r2SCAN run on Al3Mg in No. 221 finished: ρ(300 K) for 8 nm × 8 nm wire from r2SCAN = 13.6 μΩ cm
r2SCAN run on NiCaGe2 in No. 63 finished: ρ(300 K) for 8 nm × 8 nm wire from r2SCAN = 27.8 μΩ cm